First-principles data

crystal & space group & method & result \\
\hline
La2FeTiPN3 & P4/nmm & DFT (r2SCAN) & cell volume V 248.3 Å³; number of atoms in the cell 16 \\
SnRuSi2As5 & Pca2_1, orthorhombic & r2SCAN+rVV10 & unit-cell volume (Z = 8) 1473 Å³; volume per atom 20.46 Å³ \\
LiZnPS4 & P-42c & r2SCAN+rVV10 & unit cell volume (Z = 2) 288.8 Å³ \\
RbBrF2 & P63/mmc & PET-MAD-S 1.6 (machine-learned potential) & unit cell volume (Z = 2) 216.0 Å³ \\
beta-ZrNI & - & r2SCAN+rVV10 & unit-cell volume (hexagonal axes) 379.4 Å³; number of formula units Z 6 \\
Fe3MoV3Nb2 & Imma, orthorhombic & DFT (r2SCAN) & volume of the conventional unit cell (Z = 4) 502.2 Å³ \\
ZnCu2Ag2 & R-3m, rhombohedral & DFT (PBEsol) & cell volume V (hexagonal axes) 210.9 Å³; number of formula units Z 3 \\
PbCaBa & P4/nmm, tetragonal & DFT (PBEsol) & volume of the unit cell (6 atoms) 229.5 Å³ \\
CsSb5S8 & Cm, monoclinic & r2SCAN+rVV10 & unit cell volume 768.3 Å³; number of atoms in the cell 28; volume per atom 27.44 Å³ \\
AlGaTe2Se & Cm, monoclinic & DFT (LDA) & volume of the conventional unit cell (Z = 2) 280.2 Å³ \\
Y2Ti3O9 & Pnma & DFT (r2SCAN) & unit cell volume (56 atoms) 668.1 Å³ \\
Zn3MgO4 & P-43m, cubic & DFT (PBEsol) & cell volume V 94.74 Å³; number of formula units Z 1 \\
Sn3S2Se4 & P-3m1, trigonal & r2SCAN+D3(BJ) & unit cell volume 226.5 Å³; number of formula units Z 1 \\
AlFe7 & Fm-3m, cubic & DFT (PBEsol) & unit cell volume 362.8 Å³; number of formula units Z 4 \\
SnAu4Mg3 & Im-3m, cubic & DFT (r2SCAN) & cell volume 294.2 Å³; number of atoms in the cell 16 \\
clinopyroxene MgGeO3 & C2/c & DFT (PBEsol) & unit cell volume 436.1 Å³; number of atoms in the cell 40 \\
AlB2-type VB2 & - & HSEsol & cell volume V 22.50 Å³; number of formula units Z 1 \\
Ga4Ni3 & C2/m, monoclinic & PET-OMat-S (machine-learned potential) & cell volume 204.6 Å³; number of atoms in the cell 14 \\
KCaHfNbO6 & F-43m & DFT (PBEsol) & cell volume V 520.6 Å³; number of atoms in the cell 40 \\
In3GaTe10 & Cm & rVV10 & volume of the unit cell 988.7 Å³; number of atoms in the cell 28; volume per atom 35.31 Å³ \\
In2Al2N3As & Pm & DFT (r2SCAN) & cell volume V 122.6 Å³; number of atoms in the cell 8 \\
Mg2SnGeP4 & I-4 & hybrid DFT (HSE06) & unit-cell volume 375.5 Å³; number of formula units Z 2; volume per atom 23.47 Å³ \\
Nb4CoIr3 & Pm & DFT (PBEsol) & volume of the unit cell 123.1 Å³; number of formula units Z 1; volume per atom 15.39 Å³ \\
MgAu5Ag2 & I4/mmm & DFT (r2SCAN) & cell volume 277.1 Å³; number of atoms in the cell 16; volume per atom 17.32 Å³ \\